Within GW (G0W0 from r2SCAN), Bi2(SO4)3 (C2/c, monoclinic) is found to have a computed E_gap of 7.16 eV.